Simulation summary

## cubic AgPdY$_2$ (Fm$\bar{3}$m)
r2SCAN-L results
volume of the unit cell (Z = 4): 363.4 Å³

## cubic Y4MnGa12 (#229)
DFT-r2SCAN results
volume of the unit cell (34 atoms): 630.4 Å³

## SrGa2H2 (P-3m1)
PET-OMat-S (machine-learned potential) results
volume of the unit cell (5 atoms): 79.21 Å³

## HfZr5C5 (C2/m)
DFT-r2SCAN results
volume of the unit cell: 311.5 Å³
number of atoms in the cell: 22

## monoclinic ordered Mg$_{0.75}$Cd$_{0.25}$O (Cm)
DFT-r2SCAN results
volume of the unit cell (16 atoms): 206.2 Å³

## Na2SnGeCl6 (R3)
PET-OMat-S (machine-learned potential) results
volume of the unit cell (hexagonal axes): 941.1 Å³
number of formula units Z: 3
volume per atom: 31.37 Å³

## tetragonal Ni$_5$Pt$_4$ (I4/mmm)
DFT-r2SCAN results
volume of the unit cell: 231.4 Å³
number of atoms in the cell: 18

## tetragonal AgAu$_6$LiZn$_4$ (I4/mmm)
DFT-r2SCAN results
volume of the unit cell: 382.7 Å³
number of formula units Z: 2

## trigonal Ta2NbMoP4 (#156)
DFT-PBEsol results
volume of the unit cell (Z = 1): 121.5 Å³

## rhombohedral Cd$_2$HgO$_3$ (R$\bar{3}$m)
DFT-r2SCAN results
volume of the unit cell (hexagonal axes): 271.7 Å³
number of atoms in the cell: 18

## orthorhombic Br$_4$FrK$_3$ (Cmmm)
HISS+SOC results
volume of the unit cell (16 atoms): 645.1 Å³
volume per atom: 40.32 Å³

## tetragonal Ag$_2$Cu$_2$TiZr$_3$ (I4mm)
DFT-r2SCAN results
volume of the unit cell: 286.4 Å³
number of formula units Z: 2